Compound & Symmetry & Theory & Result \\
\hline
SrPbTiSnS6 & P21/m & r²SCAN & conventional cell volume 450.0 Å³; number of formula units Z 2 \\
Sc₂MnCo₅B₂ & P4/mbm & r²SCAN & conventional cell volume 224.4 Å³; number of atoms in the cell 20 \\
PtAuZn & I4mm & r2SCAN-L & conventional cell volume 94.55 Å³; number of formula units Z 2 \\
CdSr2MoO5 & Immm & r²SCAN & conventional cell volume 288.4 Å³; number of atoms in the cell 18; volume per atom 16.02 Å³ \\
Ge₂STeSe₂ & Cm & r2SCAN+D3(BJ) & conventional cell volume 367.8 Å³; number of formula units Z 2 \\
rutile tin dioxide & - & SevenNet-l3i5 (machine-learned potential) & conventional cell volume (6 atoms) 75.66 Å³ \\
Mo₂GaC MAX phase & - & r²SCAN & conventional cell volume (Z = 2) 106.2 Å³ \\
calcium titanate (CaTiO₃) & P4mm & PBEsol & conventional cell volume (5 atoms) 58.26 Å³ \\
Zr₃O₅Te & Pmmn & r2SCAN+rVV10 & conventional cell volume 250.4 Å³; number of atoms in the cell 18 \\
Mg₂Sc₂Au₄B & I4/mmm & HSE06 & conventional cell volume (18 atoms) 320.1 Å³ \\
AlB3N3P & P3m1 & PBE+D3(BJ) & conventional cell volume 104.6 Å³; number of atoms in the cell 8; volume per atom 13.08 Å³ \\
TiIrGe & P6̄m2 & PBEsol & conventional cell volume (3 atoms) 44.20 Å³; volume per atom 14.73 Å³ \\
Ca4Cu3Zn & Pmm2 & r²SCAN & conventional cell volume 195.0 Å³; number of atoms in the cell 8 \\
Cs₃Na₃P₂ & P3m1 & HSE06 & conventional cell volume (8 atoms) 309.1 Å³ \\
MoTi2Al & Fm-3m & LDA & conventional cell volume 242.0 Å³; number of formula units Z 4 \\
Al₄AsSb₃ & Amm2 & r²SCAN & conventional cell volume 443.9 Å³; number of atoms in the cell 16; volume per atom 27.75 Å³ \\
Y₃Au₃Sb₄ & I4̄3d & r²SCAN & conventional cell volume (40 atoms) 973.2 Å³ \\
Ti₂VIr₃Ga₃ & P6₃/mmc & PBE & conventional cell volume (Z = 2) 264.6 Å³ \\
titanium trisulfide (TiS₃) & P2₁/m & r2SCAN+rVV10 & conventional cell volume 148.5 Å³; number of atoms in the cell 8; volume per atom 18.56 Å³ \\
Ta₂Mn₃Au & P6₃/mmc & PBEsol & conventional cell volume (Z = 2) 164.5 Å³ \\
MgCu2TiTe4 & I-42m & WC & conventional cell volume 449.9 Å³; number of atoms in the cell 16 \\
NaGe₂ & P3̄m1 & r²SCAN & conventional cell volume 69.83 Å³; number of atoms in the cell 3 \\
CsCuF₅ & Immm & r²SCAN & conventional cell volume 226.8 Å³; number of formula units Z 2 \\
KGaTe₂ & C2/m & r²SCAN & conventional cell volume 249.5 Å³; number of atoms in the cell 8 \\
NaBeAsO₄ & I4̄ & r2SCAN+rVV10 & conventional cell volume (14 atoms) 165.9 Å³ \\
Cd₆S₅Te & Cm & PBEsol & conventional cell volume 626.9 Å³; number of atoms in the cell 24 \\
Cu₆In₂N & Fm3̄m & r²SCAN & conventional cell volume 477.1 Å³; number of formula units Z 4 \\
CaMg₂S₃ & P3̄m1 & r²SCAN & conventional cell volume 116.2 Å³; number of formula units Z 1 \\
Fe₅Ru & C2/m & PBEsol & conventional cell volume (Z = 2) 138.0 Å³ \\
MgScCu & I4mm & r2SCAN+rVV10 & conventional cell volume (6 atoms) 111.3 Å³ \\
LaBiAl₂O₆ & Imm2 & SevenNet-0+D3(BJ) (machine-learned potential) & conventional cell volume 217.4 Å³; number of atoms in the cell 20; volume per atom 10.87 Å³ \\
Ga₅Al₃N₈ & R3m & PET-OMAD-S (machine-learned potential) & conventional cell volume (hexagonal axes) 530.4 Å³; number of atoms in the cell 48 \\